Compound; Symmetry; Case; Method; Remark; Result
21R-SiC; R3m; interstitial Li, in the growth that favours it most; r2SCAN with HSE06 band edges; -; "formation energy with Fermi level at valence band top (charge +1) -0.12 eV; formation energy with Fermi level at valence band top (charge 0) 2.54 eV"
magnesium aluminium oxide spinel; No. 227; silicon replacing aluminum, in the growth that favours it most; r2SCAN with HSE06 band edges; further charges may be stable; "formation energy with Fermi level at valence band top (charge +1) -3.66 eV; formation energy with Fermi level at valence band top (charge -1) 10.31 eV"
BiO(IO3); Pca21; interstitial Bi, in equilibrium with the phases into which the crystal would decompose; r2SCAN+rVV10 with HSE06 band edges; -; "formation energy with Fermi level at valence band top (charge +3) -0.48 eV; formation energy with Fermi level at valence band top (charge +2) 1.91 eV; formation energy with Fermi level at valence band top (charge +1) 3.10 eV; formation energy with Fermi level at valence band top (charge 0) 5.57 eV; formation energy with Fermi level at valence band top (charge -1) 6.86 eV"
emplectite BiCuS2; -; holmium replacing bismuth, in the growth that favours it most; r2SCAN+rVV10 with HSE06 band edges; -; formation energy with Fermi level at valence band top (charge 0) 0.93 eV
monoclinic calcium niobium oxide Ca4Nb2O9; No. 14; interstitial calcium, in the growth that favours it most; r2SCAN with HSE06 band edges; further charges may be stable; formation energy with Fermi level at valence band top (charge +2) -3.60 eV
ScAl7N8; Cm; Mg on Sc's site, in the growth that favours it most; r2SCAN with HSE06 band edges; further charges may be stable; formation energy with Fermi level at valence band top (charge -1) 2.00 eV
AsP5; Cm; As vacancy, in the growth that favours it most; r2SCAN+rVV10 with HSE06 band edges; -; "formation energy with Fermi level at valence band top (charge 0) 1.75 eV; formation energy with Fermi level at valence band top (charge -1) 1.80 eV"
stannite-type copper magnesium tin sulfide; -; zinc replacing copper, in the growth that favours it most; r2SCAN with HSE06 band edges; further charges may be stable; formation energy with Fermi level at valence band top (charge +1) -0.35 eV